First-principles data

Rb$_{3}$I$_{2}$ in I4/m by r²SCAN+rVV10 => total spin moment 0.00 μB/formula unit
Y$_{2}$Mg$_{3}$P$_{4}$ in P6$_{3}$mc by r²SCAN => total spin moment 0.00 μB/formula unit
AgMg$_{2}$InO$_{4}$ in P$\bar{3}$m1 by r²SCAN => total spin moment 0.00 μB/formula unit
Ba$_{3}$TiMn$_{2}$O$_{9}$ in Cmm2 by r²SCAN (remark: another spin order may be lower) => total spin moment 6.0 μB/formula unit
SmAg3Se3 in R-3 by r²SCAN+rVV10 (remark: 4f moments left out) => total spin moment 0.00 μB/formula unit
half-Heusler YPdSb in F-43m by r²SCAN => total spin moment 0.00 μB/formula unit
Ca$_{2}$BN$_{2}$Cl in R$\bar{3}$m by r²SCAN => total spin moment 0.00 μB/formula unit
Rb$_{4}$CdCl$_{6}$ in R$\bar{3}$c by r²SCAN+rVV10 => total spin moment 0.00 μB/formula unit
Ag$_{2}$SiSe$_{2}$S in Cmc2$_{1}$ by HSE06+D3 => total spin moment 0.00 μB/formula unit
CsCr$_{2}$SnO$_{8}$ in C2/m by r²SCAN+U => total spin moment 1.00 μB/formula unit
Ir$_{2}$CoNi in C2/m by HSE06 => total spin moment 4.33 μB/formula unit
Pb2O3 in P-31m by r²SCAN => total spin moment 0.00 μB/formula unit